Calculated properties

[r²SCAN] ScCu3Ga2 (#194): hyperbolic bandwidth = 0.08 eV, average interband ε₂ between 800 and 2500 nm = 42
[HSE03] ScAuOSe (#67): computed bandgap = 0.58 eV
[r²SCAN] Sc3Nb7Al2 (#123): total magnetic moment per atom = 0.00 μ_B/atom
[r²SCAN] RhPS (Pca21): energy above the convex hull = 0.0 meV/atom, cohesion energy = 4.80 eV atom⁻¹, density ρ = 6.06 g/cm³ [measured: RhPS (pyrite type): density 6.14 g/cm³ (298 K, X-ray density)]
[r²SCAN+U] MnCr2IrO8 (#65): Bader partial charge averaged over Mn sites = 2.05 e, Bader partial charge averaged over Cr sites = 2.03 e, Bader partial charge averaged over Ir sites = 2.06 e, Bader partial charge averaged over O sites = -1.02 e
[r²SCAN+rVV10] amorphous aluminum zinc indium oxide (Zn/(Al+Zn+In) = 0.34, In/(Al+Zn+In) = 0.26) (remark: a learned potential made the glass): harmonic lattice specific heat CV at 100 K = 0.208 J/(g K), harmonic lattice specific heat CV at 150 K = 0.311 J/(g K), harmonic lattice specific heat CV at 200 K = 0.395 J/(g K), harmonic lattice specific heat CV at 250 K = 0.459 J/(g K), harmonic lattice specific heat CV at 300 K = 0.507 J/(g K), harmonic lattice specific heat CV at 400 K = 0.571 J/(g K)
[r²SCAN] Ba3Ag2Si2 (#12): reflectivity (450 nm) = 36 %, reflectivity (550 nm) = 45 %, reflectivity (633 nm) = 45 %, reflectivity (650 nm) = 44 %
[HSE06] RbCrMo2O8 (#147): computed bandgap = 4.15 eV
[r²SCAN] Zn2SiTe4 (#121): cell volume per atom = 30.3 Å³ per atom
[HSE06] SrTiF6 (#225), fixed SrSnF6 cell: computed Eg^dir = 7.015 eV
[r²SCAN] CaMnOS (#36): critical temperature for antiferromagnetic order = 244 K, mean-field critical temperature = 627 K, Weiss constant θ = -688 K, magnon energy bandwidth = 64 meV, maximum magnon velocity = 23 km/s
[r²SCAN+SOC] Mo5Cr (#65): magnetocrystalline anisotropy energy per unit volume = 0.057 MJ/m³, MAE = 0.032 meV per magnetic atom
[r²SCAN+U] MnB2O4 (#15): electron effective mass at 16° from [10−1] = 6.7 m0, electron effective mass at 25° from [101] = 9.5 m0
[r²SCAN+rVV10] Rb2Cd3SnAs4 (#8): total magnetic moment per atom = 0.00 μ_B/atom
[r²SCAN+rVV10] Y5Bi4Se (#87): average interband ε₂ between 800 and 2500 nm = 4.1
[HSE06] YRh2Ir (#166): computed bandgap = 0.00 eV
[r²SCAN+rVV10] C12H14Cl4CuF2N2 (#14): conduction-band mass along the layers = 2.1 m0, electron effective mass mn* (density of states) = 6.3 m0, conduction-band effective DOS at 300 K = 4e+20 cm^-3, ΔE to next CB (same spin) = 0.00 eV, energy distance to the bottom of the conduction band of opposite spin = 2.49 eV, effective mass of a hole (m*h) = 1.7 m0
[PET-OMAD-S (machine-learned potential)] HfZr3CN3 (#221), neutral N vacancy (VN), 32 atoms per supercell, pure elements as reference: defect formation enthalpy ΔHf = 3.68 eV
[r²SCAN shifted to the HSE06 gap+SOC] KPb2AcCl8 (#47): refractive index at 589 nm for light polarized along a = 1.98, b-axis refractive index at 589 nm = 1.99, refractive index n in the crystallographic c direction at λ = 589 nm = 1.99
[r²SCAN] NaCm(CO3)2 (#26): effective mass of holes in the a direction = 4.1 m0, hole effective mass along the b axis = 13 m0
[r²SCAN+rVV10 with HSE06 band edges] AgCd2InS4 (#121), Mn dopant on an In site (MnIn): no-phonon line energy for electron trapping by the defect in charge state 0 = 0.93 eV, Franck–Condon shift for electron capture at charge 0 = 0.24 eV, avg. phonon energy (e⁻ capture at q = 0) = 36 meV, free-to-bound emission peak (radiative electron capture, initial q = 0) = 0.69 eV
[r²SCAN+U+rVV10] NaCdMnCl5 (#15): electron effective mass at 3° from [10−1] = 0.45 m0, electron effective mass along b = 0.55 m0, electron effective mass at 9° from [101] = 0.56 m0
[HSE06] AuCu (#51): DOS within ~0.4 eV of EF = 0.220 states/eV per atom
[r²SCAN] Cu2HgSiSe2S2 (#42): maximum phonon frequency = 493 cm-1, ωLO,max at Γ = 493 cm-1, average phonon wavenumber = 186 cm-1, Debye temperature from the mean lattice vibrational frequency = 357 K, maximum phonon gap = 73 cm-1, ZPE = 34.7 meV/atom
[r²SCAN] Ta4C3 (P4122), (001) surface: vacuum work function = 3.73 eV
[HSE06] (011) Ba(N3)Cl surface (#11), outermost layer 3 N, subsurface Cl, from the bulk band edges: surface EA = 1.91 eV
[r²SCAN] SrIr2Sb2 (P21/m): hyperbolic bandwidth = 0.00 eV, average interband ε₂ between 800 and 2500 nm = 33
[GW (G₀W₀@r²SCAN)] CaLa2S4 (#122): quasiparticle weight at the valence band maximum = 0.77, quasiparticle weight at the conduction band minimum = 0.79
[r²SCAN+rVV10] Cr3C (010)/tetragonal GeO2 (101): shortest interatomic distance across the interface = 1.84 angstrom, interface dipole potential step ΔV = -0.32 eV
[r²SCAN] BaGeO3 (#2): Bader partial charge averaged over Ba sites = 1.64 e, Bader partial charge averaged over Ge sites = 2.41 e, Bader partial charge averaged over O sites = -1.35 e
[r²SCAN with HSE06 band edges] Na2Se3 (#62), N dopant on a Se site (NSe), 4c site at fractional coordinates (0.38, 0.25, 0.2), growth optimized for forming this defect (remark: further charges may be stable): formation energy with the Fermi level at midgap = 3.47 eV
[HSE06+BSE] Fr3ScF6 (I4/m), on the lattice of Fr3LuF6: EB of the lowest-lying direct exciton = 1.671 eV, E_opt (first bright exciton) = 6.282 eV, n(589 nm) with excitonic effects = 1.590